Computed values

Task: estimate the r2SCAN meta-GGA result for InCuAu2 [P-6m2].
Answer: cell volume V 70.16 Å³, number of atoms in the cell 4 and volume per atom 17.54 Å³

Task: estimate the r2SCAN meta-GGA result for SrRh6P4 [P-6m2].
Answer: unit-cell volume (11 atoms) 158.5 Å³

Q: What does DFT (PBE) give for VNbWSi6 [P2]?
A: The volume of the conventional unit cell is 123.6 Å³, the number of formula units Z is 1 and the volume per atom is 13.74 Å³.

Q: What does SevenNet-l3i5 (machine-learned potential) give for TaCaO3 [I4/mcm]?
A: The unit cell volume (20 atoms) is 252.0 Å³.

Task: estimate the DFT (PBEsol) result for TiZr3Si4 [Pm].
Answer: unit cell volume 133.1 Å³ and number of formula units Z 1

Task: estimate the MACE-MPA-0 (machine-learned potential) result for IrRuO4 [I41md].
Answer: volume of the unit cell (Z = 4) 264.4 Å³ and volume per atom 11.02 Å³

Q: What does PBE+D3(BJ) give for SnCl4 [P2/c] (remark: doubtful)?
A: The cell volume is 272.1 Å³, the number of formula units Z is 2 and the volume per atom is 27.21 Å³.

Task: estimate the r2SCAN meta-GGA result for MoLaO4Cl [Pc].
Answer: unit cell volume 450.5 Å³, number of atoms in the cell 28 and volume per atom 16.09 Å³

Task: estimate the r2SCAN meta-GGA result for InNb3 [Pm-3n].
Answer: cell volume 149.5 Å³ and number of formula units Z 2

Q: What does r2SCAN meta-GGA give for IrScSi2 [Pnma]?
A: The cell volume is 243.5 Å³, the number of formula units Z is 4 and the volume per atom is 15.22 Å³.

Q: What does r2SCAN+rVV10 give for Ag3TeCl [R3]?
A: The unit cell volume (hexagonal axes, Z = 3) is 355.1 Å³.

Task: estimate the DFT (PBEsol) result for Al2PtCa [R3m].
Answer: volume of the conventional unit cell (hexagonal axes) 251.8 Å³ and number of formula units Z 3

Q: What does PET-MAD-S 1.6 (machine-learned potential) give for AlGaS2Te [P43]?
A: The volume of the conventional unit cell is 516.7 Å³ and the number of formula units Z is 4.

Q: What does DFT (PBEsol) give for InGa2P3 [I-4m2]?
A: The unit cell volume is 261.3 Å³ and the number of atoms in the cell is 12.

Q: What does HSE06 hybrid DFT give for IrLi3O4 [Cmmm] (remark: not the ground state)?
A: The cell volume (16 atoms) is 143.6 Å³.

Task: estimate the AM05 result for ScLuNa2SeS3 [Pm].
Answer: unit cell volume (Z = 1) 170.8 Å³ and volume per atom 21.35 Å³

Q: What does PBE+D3(BJ) give for NaSbCl2I2 [P3m1]?
A: The unit cell volume (Z = 1) is 184.2 Å³.

Q: What does r2SCAN+D3(BJ) give for Sn2ZrS6 [R-3]?
A: The unit cell volume (hexagonal axes) is 627.5 Å³ and the number of atoms in the cell is 27.

Task: estimate the WC result for TiScSi [P4/nmm].
Answer: conventional cell volume (Z = 2) 105.9 Å³ and volume per atom 17.65 Å³

Task: estimate the HSE06 hybrid DFT result for rutile MoO2 [P42/mnm].
Answer: unit-cell volume 67.67 Å³, number of formula units Z 2 and volume per atom 11.28 Å³

Q: What does r2SCAN+D4 give for YSe5 [Cmcm]?
A: The unit cell volume (24 atoms) is 666.5 Å³ and the volume per atom is 27.77 Å³.

Q: What does DFT (PBEsol) give for Cu2LaAsP [Cmcm]?
A: The cell volume is 345.8 Å³, the number of formula units Z is 4 and the volume per atom is 17.29 Å³.

Task: estimate the r2SCAN+rVV10 result for WCs2O4 [Pnma].
Answer: cell volume V (Z = 4) 633.6 Å³

Q: What does DFT (PBE) give for Ti3SrBa2O9 [Amm2]?
A: The volume of the conventional unit cell is 397.1 Å³, the number of atoms in the cell is 30 and the volume per atom is 13.24 Å³.

Q: What does rVV10 give for C12H12S4 [P21/c]?
A: The cell volume V (Z = 4) is 1127 Å³.

Q: What does DFT (PBEsol) give for Zr3ON [R3c]?
A: The cell volume (hexagonal axes, 30 atoms) is 422.2 Å³ and the volume per atom is 14.07 Å³.

Task: estimate the r2SCAN meta-GGA result for PbLi2O3 [C2/c].
Answer: unit cell volume 256.2 Å³ and number of atoms in the cell 24

Task: estimate the PET-OMat-S (machine-learned potential) result for IrWO6 [P4/mmm].
Answer: cell volume V (Z = 1) 111.7 Å³ and volume per atom 13.96 Å³

Q: What does DFT (PBE) give for OsLu2 [I4/mmm]?
A: The cell volume V is 140.6 Å³, the number of formula units Z is 2 and the volume per atom is 23.44 Å³.

Task: estimate the r2SCAN+rVV10 result for In2Ag3TlS6 [C222].
Answer: volume of the unit cell (Z = 2) 589.2 Å³

Task: estimate the DFT-LDA result for Ni2Y2GeSi [P-6m2].
Answer: unit-cell volume 101.4 Å³ and number of atoms in the cell 6

Q: What does HSE06 hybrid DFT give for Hg2Cu4Si2Te5S3 [P1]?
A: The unit cell volume (16 atoms) is 402.9 Å³.